r2SCAN gives CaMn2As2 (I4/mmm) (remark: elastically unstable) an elastic tensor component C11 of 114 GPa, an elastic tensor component C12 of 23.5 GPa, an elastic tensor component C13 of 29.0 GPa, an elastic tensor component C33 of 80.1 GPa, an elastic tensor component C44 of -7.6 GPa and an elastic tensor component C66 of 28.9 GPa.
r2SCAN gives monoclinic SrCaLaSbO₆ (Pc) an elastic tensor component C46 of 5.8 GPa.
r2SCAN+U gives triclinic CuV₆O₁₅ (P1) an elastic tensor component C24 of -1.6 GPa, an elastic tensor component C25 of 3.6 GPa, an elastic tensor component C26 of -6.8 GPa, an elastic tensor component C34 of -7.5 GPa, an elastic tensor component C35 of 2.3 GPa and an elastic tensor component C36 of 0.5 GPa.
r2SCAN predicts that monoclinic Ag₃PtF₇ (Cm) has an elastic tensor component C46 of -3.7 GPa.
r2SCAN gives orthorhombic CaMgS₂ (Cmcm) (remark: elastically unstable) an elastic tensor component C11 of 91.4 GPa, an elastic tensor component C12 of 43.6 GPa, an elastic tensor component C13 of 24.2 GPa, an elastic tensor component C22 of 120 GPa, an elastic tensor component C23 of 31.3 GPa and an elastic tensor component C33 of 123 GPa.
r2SCAN gives orthorhombic NbCu₃ (Pmmn) an elastic tensor component C44 of 82.7 GPa, an elastic tensor component C55 of 33.3 GPa and an elastic tensor component C66 of 85.4 GPa.
r2SCAN+rVV10 predicts that Cu2VS4 (P-42m) has an elastic tensor component C11 of 103 GPa, an elastic tensor component C12 of 13.9 GPa, an elastic tensor component C13 of 13.7 GPa, an elastic tensor component C33 of 25.6 GPa, an elastic tensor component C44 of 3.5 GPa and an elastic tensor component C66 of 21.0 GPa.
r2SCAN predicts that orthorhombic SrPtCuAl₅ (Imm2) has an elastic tensor component C44 of 53.6 GPa, an elastic tensor component C55 of 56.7 GPa and an elastic tensor component C66 of 71.0 GPa.
r2SCAN predicts that Mg2ZnN2 (I4/mmm) has an elastic tensor component C11 of 258 GPa, an elastic tensor component C12 of 14.7 GPa, an elastic tensor component C13 of 48.4 GPa, an elastic tensor component C33 of 377 GPa, an elastic tensor component C44 of 34.3 GPa and an elastic tensor component C66 of 45.3 GPa.
r2SCAN gives hexagonal La₆GaSn₂ (P-62m) an elastic tensor component C11 of 68.3 GPa, an elastic tensor component C12 of 31.6 GPa, an elastic tensor component C13 of 34.6 GPa, an elastic tensor component C33 of 66.8 GPa and an elastic tensor component C44 of 23.2 GPa.
r2SCAN gives monoclinic MgAu₂Zn₂Ga₂ (C2/m) an elastic tensor component C46 of -8.5 GPa.
r2SCAN+rVV10 gives triclinic C₁₂H₁₂N₁₀O₁₀S₂Zn (P-1) an elastic tensor component C45 of -1.6 GPa, an elastic tensor component C46 of -2.6 GPa and an elastic tensor component C56 of -1.2 GPa.
r2SCAN+U gives triclinic Na₂CoSi₄O₁₀ (P-1) an elastic tensor component C24 of -6.5 GPa, an elastic tensor component C25 of -10.0 GPa, an elastic tensor component C26 of -4.5 GPa, an elastic tensor component C34 of -2.7 GPa, an elastic tensor component C35 of -16.1 GPa and an elastic tensor component C36 of -6.8 GPa.
r2SCAN predicts that monoclinic HfZrRh₂Bi₂ (Pm) has an elastic tensor component C46 of 0.0 GPa.
r2SCAN predicts that LaY3V4O16 (C222) has an elastic tensor component C44 of 94.9 GPa, an elastic tensor component C55 of 45.4 GPa and an elastic tensor component C66 of 45.4 GPa.
r2SCAN predicts that hexagonal ScNi₃Ga₂ (P6/mmm) has an elastic tensor component C11 of 253 GPa, an elastic tensor component C12 of 76.0 GPa, an elastic tensor component C13 of 97.8 GPa, an elastic tensor component C33 of 315 GPa and an elastic tensor component C44 of 82.2 GPa.
r2SCAN predicts that cubic Ca₆Sn₂ON (Fm-3m) has an elastic tensor component C11 of 91.8 GPa, an elastic tensor component C12 of 43.0 GPa and an elastic tensor component C44 of 52.2 GPa.
r2SCAN+rVV10 and r2SCAN predicts that orthorhombic MgSnAsP (I2₁2₁2₁) has an elastic tensor component C44 of 37.7 GPa, an elastic tensor component C55 of 37.9 GPa and an elastic tensor component C66 of 34.5 GPa.
r2SCAN gives tetragonal Ag₂Cu₂O₃ (I4₁/amd) an elastic tensor component C11 of 179 GPa, an elastic tensor component C12 of 59.3 GPa, an elastic tensor component C13 of 113 GPa, an elastic tensor component C33 of 265 GPa, an elastic tensor component C44 of 8.5 GPa and an elastic tensor component C66 of 4.6 GPa.
r2SCAN predicts that monoclinic CaH₂P₂O₇ (C2/c) has an elastic tensor component C11 of 114 GPa, an elastic tensor component C12 of 30.8 GPa, an elastic tensor component C13 of 44.3 GPa, an elastic tensor component C22 of 93.6 GPa, an elastic tensor component C23 of 35.8 GPa and an elastic tensor component C33 of 56.3 GPa.
r2SCAN predicts that tetragonal Ni₂As (P4/nmm) (remark: elastically unstable) has an elastic tensor component C11 of 208 GPa, an elastic tensor component C12 of 143 GPa, an elastic tensor component C13 of 140 GPa, an elastic tensor component C33 of 291 GPa, an elastic tensor component C44 of -57.5 GPa and an elastic tensor component C66 of 39.3 GPa.
r2SCAN gives orthorhombic SrAu₆Zn₆ (Immm) an elastic tensor component C44 of 22.2 GPa, an elastic tensor component C55 of 7.2 GPa and an elastic tensor component C66 of 10.6 GPa.
r2SCAN+rVV10 gives trigonal BaSrAg₂P₂ (P-3m1) an elastic tensor component C11 of 138 GPa, an elastic tensor component C12 of 42.9 GPa, an elastic tensor component C13 of 32.2 GPa, an elastic tensor component C33 of 83.7 GPa, an elastic tensor component C44 of 35.8 GPa and an elastic tensor component C14 of 4.6 GPa.
r2SCAN predicts that V4CoRu5 (P4/mmm) has an elastic tensor component C11 of 391 GPa, an elastic tensor component C12 of 187 GPa, an elastic tensor component C13 of 173 GPa, an elastic tensor component C33 of 370 GPa, an elastic tensor component C44 of 111 GPa and an elastic tensor component C66 of 123 GPa.
r2SCAN gives orthorhombic Y₇Te (Cmcm) an elastic tensor component C11 of 82.0 GPa, an elastic tensor component C12 of 24.5 GPa, an elastic tensor component C13 of 36.7 GPa, an elastic tensor component C22 of 72.6 GPa, an elastic tensor component C23 of 28.9 GPa and an elastic tensor component C33 of 80.9 GPa.
r2SCAN gives orthorhombic Tb₂Tl (Pmmn) an elastic tensor component C44 of 30.5 GPa, an elastic tensor component C55 of 16.6 GPa and an elastic tensor component C66 of 36.5 GPa.
r2SCAN gives orthorhombic Ba₃Sc(CO₃)F₇ (Cmcm) an elastic tensor component C44 of 39.9 GPa, an elastic tensor component C55 of 13.4 GPa and an elastic tensor component C66 of 33.2 GPa.
r2SCAN+rVV10 predicts that half-Heusler LiMgBi (F-43m) has an elastic tensor component C11 of 63.9 GPa, an elastic tensor component C12 of 21.7 GPa and an elastic tensor component C44 of 29.2 GPa.
r2SCAN gives monoclinic Sc₆As₂Te₃Se (C2/m) an elastic tensor component C11 of 168 GPa, an elastic tensor component C12 of 28.1 GPa, an elastic tensor component C13 of 35.1 GPa, an elastic tensor component C22 of 140 GPa, an elastic tensor component C23 of 62.1 GPa and an elastic tensor component C33 of 133 GPa.
r2SCAN gives Mn3Ni2RhAs3 (Amm2) an elastic tensor component C11 of 189 GPa, an elastic tensor component C12 of 92.6 GPa, an elastic tensor component C13 of 89.4 GPa, an elastic tensor component C22 of 187 GPa, an elastic tensor component C23 of 106 GPa and an elastic tensor component C33 of 223 GPa.
r2SCAN gives CoGe (Pnma) an elastic tensor component C11 of 279 GPa, an elastic tensor component C12 of 104 GPa, an elastic tensor component C13 of 118 GPa, an elastic tensor component C22 of 198 GPa, an elastic tensor component C23 of 92.8 GPa and an elastic tensor component C33 of 257 GPa.
r2SCAN predicts that monoclinic Ag₂AsS₂ (Pc) has an elastic tensor component C44 of 15.8 GPa, an elastic tensor component C55 of 12.0 GPa, an elastic tensor component C66 of 16.5 GPa, an elastic tensor component C15 of 1.8 GPa, an elastic tensor component C25 of -2.7 GPa and an elastic tensor component C35 of -1.9 GPa.